Computed values

## TaTiCo10 (Pmmm)
DFT (r2SCAN) results
remark: doubtful; another spin order may be lower
total magnetic moment per formula unit: 13.48 μ_B

## NiRhPt (Cmcm)
DFT (r2SCAN) results
total magnetic moment per formula unit: 2.21 μB

## VAgSi2O6 (C2/c)
PBE+U results
remark: another spin order may be lower
total magnetic moment: 2.0 μB per formula unit

## KH (Fm-3m)
r2SCAN+rVV10 results
magnetic moment per formula unit: 0.00 μB

## IrNa2C (P-3m1)
r2SCAN+rVV10 results
magnetic moment: 0.00 μB per formula unit

## CrInS3 (R3c)
r2SCAN+rVV10 results
total magnetic moment per formula unit: 0.00 μB

## Sn2Tl2Pm5Ca7N4 (P2/m)
r2SCAN+rVV10 results
remark: 4f moments left out
net magnetic moment: 0.00 μB per formula unit

## GaCs2H4I (P2_1/m)
DFT (r2SCAN) results
total spin moment per formula unit: 0.00 μB

## Zn2MgN2 (I-4m2)
hybrid DFT (HSE06) results
total magnetic moment per formula unit: 0.00 μ_B

## MnTc2O8 (C2/c)
DFT (r2SCAN) results
total spin moment: 0.00 μB per formula unit

## Pd3LiSi2 (P2_1/m)
DFT (r2SCAN) results
magnetic moment: 0.00 μB per formula unit

## FeBiNa2O4 (P2/m)
MS-B86bl results
magnetic moment: 0.00 μB per formula unit

## Gd7Na2C4F7 (R-3m)
DFT (PBE) results
total spin moment: 7.0 μB per formula unit

## Tl2PtBa (R-3m)
r2SCAN+rVV10 results
total spin moment: 0.00 μB per formula unit

## Cu2SbF8 (C2/m)
DFT (r2SCAN) results
magnetic moment: 1.00 μB per formula unit

## Ni3ZnPb2O6 (P4/nmm)
r2SCAN+U results
total spin moment: 0.00 μB/formula unit

## rock-salt CsCl (Fm-3m)
DFT (r2SCAN) results
magnetic moment: 0.00 μB per formula unit

## Ni2Co3S8 (P63mc)
DFT (r2SCAN) results
magnetic moment per formula unit: 0.00 μB

## ScNa3Br6 (P-31c)
DFT (r2SCAN) results
net moment: 0.00 μB/formula unit

## NiGe2F6 (C2/m)
rev-vdW-DF2 results
remark: another spin order may be lower
net moment per formula unit: 2.00 μB

## WSiB (Pnma)
DFT (r2SCAN) results
total spin moment per formula unit: 0.00 μB

## Ge3AsTe6 (P2_1/m)
r2SCAN+D4 results
total magnetic moment per formula unit: 0.00 μ_B

## AgF (P6_3/mmc)
DFT (r2SCAN) results
total spin moment: 0.00 μB per formula unit

## MoSc2S (R-3m)
WC results
remark: another spin order may be lower
total magnetic moment: 0.63 μB/formula unit